DFT results

Within r²SCAN+rVV10, I4/mcm Ir3Si(001) on Fm-3m CoSi2(110) is found to have a W_sep of 5.14 J/m2, a smallest cross-interface atomic separation of 2.32 angstrom and a V_CPD of 0.36 eV. The (001) surface of Ag6BiF12 [P-1] (ending in Ag over F and AgF) was studied in r²SCAN, where its isotropic surface stress f (tensile positive) equals -0.3 N/m. a-Si0.07Sb0.26Te0.67 was studied in r²SCAN with HSE06's shift (remark: a learned potential made the glass), where its index of refraction (n) for 1550 nm light equals 4.449. Within r²SCAN, CsK2ScV2O8 [P-3m1] is found to have a magnetization M of 0.00 μ_B/atom. orthorhombic Ca5ScAg6 [Cmmm, no. 65] was studied in r²SCAN, where its reflectivity for light of wavelength 450 nm equals 54 %, its reflectivity for light of wavelength 550 nm equals 62 %, its reflectivity for light of wavelength 633 nm equals 65 % and its reflectivity for light of wavelength 650 nm equals 63 %. Within r²SCAN, trigonal Y2Ir12Si7 [P-3, no. 147] is found to have an interband imaginary permittivity ε″ at 0.5 eV of 41, an interband imaginary permittivity ε″ at 0.75 eV of 30, an interband imaginary permittivity ε″ at 1 eV of 29, an interband imaginary permittivity ε″ at 1.25 eV of 32, an interband imaginary permittivity ε″ at 1.5 eV of 32 and an interband imaginary permittivity ε″ at 2 eV of 23. Within r²SCAN+SOC, CaPbTeO6 [P312] is found to have a valence-band spin-splitting energy of 15 meV and an energy separation of the spin-split conduction bands of 0.00 meV. The (140) surface plane of orthorhombic K2S [Amm2, no. 38] was studied in r²SCAN+rVV10, where its surface semi-local DFT ionization potential (IP) equals 2.90 eV and its surface electron affinity χ from a semilocal functional equals 0.18 eV. Within r²SCAN with HSE06 band edges, a substitutional aluminum impurity at the zinc site in tetragonal Zn2TiO4 (site 4a at 0 0.24 0) (remark: further charges may be stable) is found to have a spectral width of the emission at T = 300 K (h⁺ capture, initial q = 0) of 0.58 eV. trigonal PbHg2STe2 [P3m1, no. 156] was studied in vdW-DF-cx, where its formation energy from the elements equals -0.25 eV per atom. Within r²SCAN, TiAl on CdSe(000-1) is found to have a specific interfacial energy of -0.08 J/m2. tetragonal Ta2IrAu [P4/mmm, no. 123] was studied in r²SCAN, where its reflectivity for light of wavelength 450 nm equals 52 %, its reflectivity for light of wavelength 550 nm equals 52 %, its reflectivity for light of wavelength 633 nm equals 55 % and its reflectivity for light of wavelength 650 nm equals 56 %. Within PBEsol, monoclinic K2ThSnS4 [P2/m, no. 10] is found to have a hole effective mass mh* harmonically averaged over directions of 0.558 m_e, an arithmetic mean of the Voigt and Reuss shear moduli of 23.06 GPa, a Hill-averaged Young's modulus of 58.13 GPa, a largest normal-mode wavenumber at the simulation cell's Brillouin-zone center of 286.1 cm^-1, a ν_VRH of 0.260 and a speed of sound (longitudinal, polycrystalline) of 4.095 km/s. Within r²SCAN+U, a neutral oxygen vacancy in orthorhombic CoSc2HfO6 [Ibca, no. 73] is found to have a net magnetic moment of the vacancy supercell relative to the pristine supercell of 0.00 μ_B. monoclinic LaY2C6 [C2/m, no. 12] was studied in r²SCAN, where its C46 equals 27.1 GPa. Within PBEsol, rhombohedral CuGeSbTe [R3m, no. 160] (+1.2% shear strain between [0001] and [11-20]) is found to have a lowest Γ-point phonon frequency excluding acoustic modes (imaginary reported as negative) of 38.77 cm^-1. Within r²SCAN with HSE06 band edges, a substitutional nitrogen impurity at the oxygen site in trigonal Cu2ScGaO4 [P-3m1, no. 164] (site 2d at 1/3 2/3 0.42, in the growth that favours it most) (remark: further charges may be stable) is found to have a formation energy in the 0 charge state with the Fermi level at the valence band maximum of 3.58 eV and a formation energy in the -1 charge state with the Fermi level at the valence band maximum of 4.16 eV. Within r²SCAN, rhombohedral Mg4Pd2CuAu [R-3m, no. 166] is found to have a Vzz(Pd) of -0.18 ×10²¹ V/m², an asymmetry parameter of the electric field gradient at Pd of 0.00, a Pd quadrupolar coupling constant CQ (absolute value) of 2.91 MHz, a frequency of the uppermost Pd NQR line of 0.872 MHz, a Vzz(Cu) of 0.20 ×10²¹ V/m² and an asymmetry parameter of the electric field gradient at Cu of 0.00. Within r²SCAN+rVV10, rock-salt LuTe [Fm-3m] is found to have a minimum principal-axis plasma energy ħω_p,min of 6.21 eV, a second-highest principal plasma energy divided by the highest of 1, an integrated solar absorptance A_sol of an optically flat surface of 40 %, a T_vis (daylight, 10 nm thick film) of 63 %, a negative of the ratio of the real to the imaginary part of the permittivity at 633 nm of 0.72 and a reflectance R at λ = 633 nm of 52 %. Ca2Cu3Si [R-3m] was studied in r²SCAN, where its ħω_p (intraband, unscreened) equals 4.96 eV, its lowest principal unscreened plasma frequency equals 4.40 eV, its energy of the lowest plasmon mode equals 13.41 eV, its negative of the ratio of the real to the imaginary part of the permittivity at 633 nm equals 1.2, its absorptance averaged over the solar spectrum in the opaque limit equals 29 % and its light transmittance τv of a 10 nm layer equals 40 %. Within r²SCAN+rVV10, monoclinic PdF4 [P2/c, no. 13] is found to have an electron mass 14° off the [101] direction of 2.6 m_e, an electron m* (∥ b) of 6.2 m_e and an electron mass 22° off the [10−1] direction of 7.7 m_e. Within r²SCAN, a substitutional molybdenum impurity at the tantalum site in tetragonal TaP [I4_1md, no. 109] (1 in 18) is found to have an a of 3.316 angstrom, an average bond length at the dopant site (6 nearest neighbors) of 2.504 angstrom and a ΔV_atom/V_atom of -0.542 %. rhombohedral CaPbF6 [R-3, no. 148] was studied in PBEsol (remark: doubtful: it relaxed to a cell whose proportions differ from the given one's by over 8%), where its one-third of the trace of the high-frequency dielectric tensor equals 2.176, its polarization-averaged long-wavelength refractive index equals 1.475 and its refractive index difference ne − no equals 0.007. Within r²SCAN, a-Si0.42Mg0.26Al0.25Ta0.07O1.65 (remark: a learned potential made the glass) is found to have a formation energy of -2.977 eV per atom. Within HSE06+D3, tetragonal BeZnPo2 [I-42d, no. 122] is found to have an atomic volume of 26.7 Å3/atom. The (001) surface plane of orthorhombic Ni2CrTh4N7 [Immm, no. 71] was studied in r²SCAN, where its r²SCAN adsorption energy E_ads of molecularly adsorbed H2 equals -0.07 eV. Within r²SCAN+rVV10, amorphous silicon magnesium oxynitride (Mg/(Si+Mg) = 0.22, N/(N+O) = 0.78) (remark: a learned potential made the glass) is found to have a clamped-ion relative permittivity of 3.75 and a static permittivity εs of 9.36. Within r²SCAN, triclinic KC4N3 [P-1, no. 2] is found to have a shear modulus of 4.8 GPa, a Young's modulus of 12.6 GPa, a Poisson's ratio ν of 0.31, a ρ of 1.50 g/cm³, a K of 9.9 GPa and an elastic anisotropy (universal index) of 3.8. orthorhombic Y3Sb2S [Immm, no. 71] was studied in r²SCAN+rVV10, where its spectral width of the hyperbolic regime equals 0.00 eV and its average interband ε₂ between 800 and 2500 nm equals 3.6. Within r²SCAN, hexagonal BaCuP [P-6m2, no. 187] is found to have an absorptance averaged over the solar spectrum in the opaque limit of 63 %, a light transmittance τv of a 10 nm layer of 33 %, a spectral width of the hyperbolic regime of 0.00 eV and an average interband ε₂ between 800 and 2500 nm of 0.82. hexagonal Ba5Al5Bi [P-6m2, no. 187] was studied in r²SCAN, where its lightness (L*) equals 74, its CIELAB a* equals 2, its CIELAB b* equals -2 and its metric chroma C*ab equals 3. Within r²SCAN+rVV10, orthorhombic KInBr4 [Pnna, no. 52] is found to have a vibrational Helmholtz free energy at 50 K of 16 meV/atom, a vibrational Helmholtz free energy at 100 K of 7 meV/atom, a vibrational Helmholtz free energy at 200 K of -27 meV/atom, a vibrational Helmholtz free energy at 298 K of -73 meV/atom, a vibrational Helmholtz free energy at 600 K of -257 meV/atom and a vibrational Helmholtz free energy at 1000 K of -561 meV/atom.